Simulation summary

r2SCAN+U run on Bi4MnFe3O12 in P1 finished: CBM effective mass = 8.20 m0
r²SCAN run on TaVSi in P4/nmm finished: Ta 5d electron count per atom (filled states) = 4.2, normalized first moment of the occupied Ta 5d projected density of states about EF = -2.91 eV, V 3d electron count per atom (filled states) = 4.0, normalized first moment of the occupied V 3d projected density of states about EF = -2.10 eV, Si 3p electron count per atom (filled states) = 3.0, normalized first moment of the occupied Si 3p projected density of states about EF = -4.10 eV
r²SCAN run on HfPuBa2O6 in R-3, rhombohedral finished: formation energy from the elements = -3.5 eV per atom
r2SCAN+rVV10 run on BSeF in P3m1, trigonal, at 300 kelvin finished: lattice thermal conductivity κ_pure of isotopically pure material = 17 W m⁻¹ K⁻¹, lattice thermal diffusivity = 8.4 mm²/s, CV/V = 1.94 MJ/(m³ K)